Computed values

We ran rigid-ion Morse (force field) on trigonal NiBaO₂ (P3₁21, trigonal) and found that its isotropic shear modulus μ (Hill approximation) is 27.62 GPa, its aggregate Young's modulus Y (VRH) is 73.72 GPa, its elastic stiffness coefficient c11 is 113.6 GPa, its elastic stiffness coefficient c12 is 62.71 GPa, its elastic stiffness coefficient c13 is 57.00 GPa and its elastic stiffness coefficient c33 is 93.04 GPa.

We ran r2SCAN on orthorhombic RuNbTa₄ (Cmmm, orthorhombic) and found that its G is 89.1 GPa, its E-modulus is 236 GPa, its Poisson ratio is 0.32, its ρ is 14.9 g cm⁻³, its bulk modulus is 223 GPa and its universal elastic anisotropy index is 0.15.

When TaPt4Zn3 (P4/mmm) is calculated with r2SCAN (remark: metallic, and in good metals electrons carry most of the heat), the bulk/shear modulus ratio is 2.50, the longitudinal sound velocity is 4.41 km/s, the transverse acoustic velocity is 2.25 km/s, the average acoustic velocity is 2.52 km/s, the T_Debye is 307 K and the κph,min is 0.83 W m⁻¹ K⁻¹.

When F on O's site in alpha-Zn2V2O7 (C2/c) (site 8f at 0.22 0.42 0.11) is calculated with HSE06, the E(0/+) - E_VBM is 2.33 eV and the E_CBM - E(0/+) is 1.71 eV.

When Ag6Si2O7 (P2/c) is calculated with r2SCAN, the Ag 4d orbital occupancy per atom is 9.8, the VBM-referenced center of mass of the occupied Ag 4d partial DOS is -2.53 eV, the Si 3p orbital occupancy per atom is 0.9, the VBM-referenced center of mass of the occupied Si 3p partial DOS is -5.27 eV, the O 2p orbital occupancy per atom is 5.1 and the VBM-referenced center of mass of the occupied O 2p partial DOS is -3.82 eV.

When monoclinic Ga₅Y₄Ge (C2/m, monoclinic) is calculated with r2SCAN, the electronic DOS in a window of about ±0.2 eV centered on the Fermi energy is 0.672 states/eV per atom.

When the (112̄4) facet of hexagonal SrAlBO₃F₂ (P6̄2c, hexagonal) is calculated with r2SCAN, the γ_surf is 0.8 J/m^2.

When tetragonal Ti₂RhSr₃O₉ (P4/mmm, tetragonal) is calculated with r2SCAN, the degree of spin polarization of the current is -58 %.

We ran r²SCAN+U on rhombohedral PuCd₃Tl₂F₁₂ (R3̄m, rhombohedral) and found that its Pu 6d orbital occupancy per atom is 1.1, its VBM-referenced center of mass of the occupied Pu 6d partial DOS is -3.73 eV, its Pu 5f orbital occupancy per atom is 4.6, its VBM-referenced center of mass of the occupied Pu 5f partial DOS is -1.16 eV, its F 2p orbital occupancy per atom is 5.6 and its VBM-referenced center of mass of the occupied F 2p partial DOS is -2.64 eV.

We ran HSE06 on a V(Se) center in monoclinic Zn₂HgSe₃ (Cc, monoclinic) (site 4a at 0.14 0.09 0.4) and found that its E(0/2+) - E_VBM is 0.74 eV and its E_CBM - E(0/2+) is 0.70 eV.

We ran HSE06 with r²SCAN's spin-orbit shift on the 2D heterostructure MoSSe/ZrS₂ and found that its theoretical Eg(ZrS₂) is 1.981 eV and its theoretical Eg(MoSSe) is 1.938 eV.

We ran r2SCAN on the 99Ru Mössbauer spectrum of Ra2CeRuO6 (Fm-3m) and found that its isomeric shift of ruthenium referred to Ru metal is -0.23 mm/s, its Ru Mössbauer quadrupole coupling constant e²qQ is -1.19 mm/s, its electric field gradient Vzz at Ru is -15.3 ×10²¹ V/m² and its Ru quadrupolar asymmetry parameter ηQ is 0.00.

We ran r2SCAN on Ti4FeS4 (I4/m) and found that its formation enthalpy is -1.4 eV atom⁻¹.

We ran r2SCAN on the (100) facet of tetragonal HfGeS (P4/nmm, tetragonal) (a half layer of HfGeS termination above HfGeS) and found that its isotropic surface stress f (tensile positive) is 1.5 N/m.

When cubic PtAsN (P2₁3, cubic) is calculated with PBEsol, the ρ is 11.88 g cm⁻³, the average nearest-neighbor distance is 1.981 angstrom, the lattice parameter a is 5.415 angstrom, the mean N NN distance is 1.866 angstrom and the mean As NN distance is 1.866 angstrom.

We ran r²SCAN+rVV10 shifted to the HSE06 gap on 2H-PbI₂ (P3̄m1, trigonal) and found that its n∞ is 2.47, its high-frequency dielectric constant is 6.08, its refractive index at 589 nm is 2.66, its Δn (long-wavelength limit) is 0.043, its birefringence value (Δn) at λ = 589 nm is 0.062 and its Abbe number (νd) is 9.6. Measurements on PbI2 (P-3m1) find a refractive index of 2.7 and an electronic permittivity of 5.9 (along c, infrared reflectivity).

When tetragonal AlGa₃Pd₄Ca₂ (P4̄m2, tetragonal) is calculated with r2SCAN, the worst-axis ρ0λ is 21.3 ×10⁻¹⁶ Ω m².

When trigonal Sn₂Ti₃ScN₂ (P3m1, trigonal) is calculated with r2SCAN, the worst-axis ρ0λ is 55.9 ×10⁻¹⁶ Ω m².

We ran HSE06 + spin-orbit coupling on free holes in monoclinic Mo₂YCsO₈ (P2/c, monoclinic) and found that its 300 K Seebeck coefficient when doped to 1e+18 carriers per cubic centimeter is 746 μV/K, its 300 K Seebeck coefficient when doped to 1e+19 carriers per cubic centimeter is 548 μV/K, its 300 K Seebeck coefficient when doped to 1e+20 carriers per cubic centimeter is 350 μV/K and its 300 K Seebeck coefficient when doped to 1e+21 carriers per cubic centimeter is 153 μV/K.

When orthorhombic Tb₂SeS₂ (Pnma, orthorhombic) is calculated with an optimally tuned hybrid (remark: 4f levels left out), the theoretical band-gap energy is 1.6 eV.

When tetragonal AlGaCu₂S₄ (I4̄, tetragonal) is calculated with r2SCAN (remark: signs depend on the cell's orientation), the piezoelectric constant d14 is 2.2 pC/N, the piezoelectric constant d15 is 0.6 pC/N, the piezoelectric constant d31 is 0.5 pC/N and the piezoelectric constant d36 is 2.1 pC/N.

When tetragonal Zn₂Pt₅Mg (I4/mmm, tetragonal) is calculated with r2SCAN, the electric field gradient Vzz at Mg is -0.20 ×10²¹ V/m², the Mg quadrupolar asymmetry parameter ηQ is 0.00, the magnitude of the Mg quadrupole coupling constant is 0.975 MHz, the highest Mg NQR frequency is 0.293 MHz, the electric field gradient Vzz at Zn is -1.71 ×10²¹ V/m² and the Zn quadrupolar asymmetry parameter ηQ is 0.00.

We ran r²SCAN+rVV10 on triclinic VIn₂AsSe₆ (P1̄, triclinic) and found that its theoretical band-gap energy is 0.0 eV.

When an Y₀.₅Bi₀.₅Ga₀.₅Lu₀.₅O₃/AgTaO₃ heterostructure, (001) orientation, at the in-plane lattice constant of AgTaO₃ is calculated with a dielectric-dependent hybrid + spin-orbit coupling, the valence band lineup (Y₀.₅Bi₀.₅Ga₀.₅Lu₀.₅O₃ measured from AgTaO₃) is 0.375 eV, the theoretical Eg(Y₀.₅Bi₀.₅Ga₀.₅Lu₀.₅O₃) is 4.172 eV and the theoretical Eg(AgTaO₃) is 3.324 eV.

We ran r2SCAN on Ge3SeTe2 (P3m1) (+1.2% biaxial strain in the (0001) plane) and found that its lowest optical phonon frequency at Γ (imaginary shown as negative) is 47.36 cm^-1.

When CB electrons in tetragonal Sc₂P₃N₇ (P4̄2₁m, tetragonal) is calculated with r²SCAN + spin-orbit coupling, the maximum PF/τ at 300 K is 4.4 ×10¹⁰ W/(m K² s), the maximum PF/τ at 600 K is 9.8 ×10¹⁰ W/(m K² s) and the maximum PF/τ at 900 K is 13 ×10¹⁰ W/(m K² s).

When orthorhombic Al₂La₃Ge₃ (Cmcm, orthorhombic) is calculated with r2SCAN, the electric field gradient Vzz at Al is 1.00 ×10²¹ V/m², the Al quadrupolar asymmetry parameter ηQ is 0.36, the magnitude of the Al quadrupole coupling constant is 3.53 MHz and the highest Al NQR frequency is 1.03 MHz.

When monoclinic V₂ZnCuO₇ (C2, monoclinic) is calculated with r2SCAN, the saturation magnetization is 0.080 T.

We ran r2SCAN on ScIr4Ga3 (P4/mmm) and found that its electric field gradient Vzz at Sc is -0.55 ×10²¹ V/m², its Sc quadrupolar asymmetry parameter ηQ is 0.00, its magnitude of the Sc quadrupole coupling constant is 2.95 MHz and its highest Sc NQR frequency is 0.632 MHz.

When the (101̄1) facet of hexagonal Nb₄MnS₈ (P6₃/mmc, hexagonal) (a half layer of S termination above Mn, 2 S, 2 S and 4 Nb) is calculated with r2SCAN, the work function is 5.4 eV.

When orthorhombic Ru₄SrBaGe₂AsP (Amm2, orthorhombic) is calculated with PBEsol, the longitudinal acoustic velocity (polycrystalline average) is 4.576 km/s, the polycrystalline shear wave velocity is 2.749 km/s and the Debye temperature from elastic constants is 338.6 K.

We ran r2SCAN on monoclinic Al₂GaCu₃Se₆ (C2, monoclinic) (remark: without LO-TO splitting) and found that its ω_max(Γ) is 373 cm^-1.